{"formula": "GaB3N2Sb2", "sg": "P3m1, No. 156", "xc": "rev-vdW-DF2", "cell volume [Å³]": 101.5, "number of formula units Z": 1}
{"formula": "TaWCN", "sg": "Cm, No. 8", "xc": "PBEsol", "volume of the conventional unit cell (16 atoms) [Å³]": 168.4}
{"formula": "δ-tungsten mononitride", "xc": "PBEsol", "cell volume V (2 atoms) [Å³]": 20.20}
{"formula": "antifluorite dilithium oxide", "xc": "AM05", "cell volume V [Å³]": 97.63, "number of formula units Z": 4}
{"formula": "imiterite Ag2HgS2", "xc": "r²SCAN", "cell volume V [Å³]": 207.6, "number of formula units Z": 2}
{"formula": "RbBeP", "sg": "Pmn2_1, No. 31", "xc": "r2SCAN+rVV10", "volume of the unit cell [Å³]": 134.9, "number of formula units Z": 2, "volume per atom [Å³]": 22.48}
{"formula": "open-framework elemental silicon (Si24)", "sg": "Cmcm, No. 63", "xc": "PET-MAD-S 1.6 (machine-learned potential)", "cell volume V (24 atoms) [Å³]": 523.3}
{"formula": "K2Ca6As", "sg": "P-3m1, No. 164", "xc": "r2SCAN+rVV10", "unit cell volume (9 atoms) [Å³]": 417.7}